Computed values

With r2SCAN+U shifted to the HSE06 gap, we obtain for triclinic Li2MnVP2O8F2 (P-1) a principal refractive index at 589 nm (49° from a) of 1.65, a n(589 nm) at 39° from the b axis of 1.77 and an index of refraction at 589 nm for light polarized 29° from the c-axis of 2.14.